Computed values

## HfZrS2Se2 (space group Cm)
r2SCAN+rVV10 results
cell volume (12 atoms): 288.0 Å³

## Cs4Ge2Cl4IBr3 (space group Amm2, #38)
DFT-r2SCAN results
cell volume V: 1038 Å³
number of formula units Z: 2

## Si2O3Cl2 (space group P321, #150)
optB86b-vdW results
conventional cell volume: 160.7 Å³
number of atoms in the cell: 7
volume per atom: 22.95 Å³

## GaPO4 (space group I-4)
PET-MAD-S 1.6 (machine-learned potential) results
unit cell volume (12 atoms): 177.3 Å³
volume per atom: 14.77 Å³

## TaSbO5 (space group Pmc21)
PET-OMat-S (machine-learned potential) results
unit cell volume (Z = 2): 198.0 Å³

## RhZr (space group Pm-3m, #221)
DFT-PBEsol results
volume of the unit cell (Z = 1): 34.52 Å³

## RbAuC2 (space group P4/mmm, #123)
DFT-r2SCAN results
unit cell volume (4 atoms): 104.7 Å³

## ScVCl6 (space group C2/c)
r2SCAN+U+rVV10 results
unit cell volume (32 atoms): 778.9 Å³

## 24R-silicon carbide
DFT-r2SCAN results
volume of the conventional unit cell (hexagonal axes, Z = 24): 495.8 Å³

## KSeO4 (space group P-1, #2)
MACE-MPA-0+D3(BJ) (machine-learned potential) results
cell volume V (Z = 2): 205.8 Å³
volume per atom: 17.15 Å³

## SrB2S3O13 (space group Pnma)
DFT-r2SCAN results
cell volume (Z = 4): 890.7 Å³

## Y5InTe4 (space group I4/m, #87)
DFT-PBEsol results
unit cell volume: 566.7 Å³
number of formula units Z: 2

## Nb3HfCN3 (space group P4mm, #99)
DFT-PBEsol results
conventional cell volume (Z = 1): 87.02 Å³
volume per atom: 10.88 Å³

## SnGe7Se4Te4 (space group Pm, #6)
rev-vdW-DF2 results
volume of the unit cell: 420.9 Å³
number of formula units Z: 1

## ScAg2Al (space group Fm-3m)
DFT-PBE results
unit cell volume (16 atoms): 288.6 Å³
volume per atom: 18.04 Å³

## Ba3InO (space group Pm-3m, #221)
LAK results
conventional cell volume: 175.0 Å³
number of atoms in the cell: 5

## PdGe2 (space group Pnnm)
DFT-HSE06 results
unit cell volume: 104.9 Å³
number of formula units Z: 2

## Na2(BH4)Br (space group I4_1/a, #88)
r2SCAN+rVV10 results
cell volume V: 411.8 Å³
number of formula units Z: 4
volume per atom: 12.87 Å³

## Sr2SnAs2 (space group Immm, #71)
PET-OMAD-S (machine-learned potential) results
unit-cell volume: 267.7 Å³
number of formula units Z: 2

## K2CoH6 (space group I4/mmm)
DFT-r2SCAN results
unit-cell volume (Z = 2): 254.7 Å³

## alpha-InCl (space group P213)
vdW-DF3-opt2 results
unit-cell volume: 1835 Å³
number of atoms in the cell: 64

## ZrMoSn2S8 (space group C2/m, #12)
DFT-r2SCAN results
unit-cell volume (24 atoms): 558.6 Å³
volume per atom: 23.28 Å³

## CdI2-type cobalt(II) bromide
BEEF-vdW results
unit cell volume: 80.88 Å³
number of atoms in the cell: 3
volume per atom: 26.96 Å³

## LaAlWO6 (space group P312, #149)
DFT-HSE06 results
conventional cell volume: 114.7 Å³
number of atoms in the cell: 9

## K2NpPuBr8 (space group P-1, #2)
r2SCAN+U results
unit cell volume: 471.1 Å³
number of atoms in the cell: 12
volume per atom: 39.26 Å³

## TiAuZnAl (space group Pmmm)
r2SCAN+SOC results
conventional cell volume: 62.06 Å³
number of formula units Z: 1
volume per atom: 15.52 Å³

## CuAl (space group Pm-3m, #221)
EAM (force field) results
volume of the conventional unit cell (Z = 1): 27.99 Å³

## Ir10NiAg (space group I4/mmm, #139)
PET-OMat-S (machine-learned potential) results
volume of the unit cell: 347.8 Å³
number of atoms in the cell: 24

## GdGa (space group Cmcm, #63)
DFT-PBEsol results
cell volume (Z = 4): 189.6 Å³

## RbK3U2Te6 (space group C2/m, #12)
r2SCAN+rVV10 results
volume of the unit cell: 913.9 Å³
number of formula units Z: 2

## spinel magnesium thioaluminate
SevenNet-0 (machine-learned potential) results
cell volume (56 atoms): 1069 Å³

## YSeF (space group P4/nmm)
DFT-r2SCAN results
conventional cell volume (6 atoms): 106.3 Å³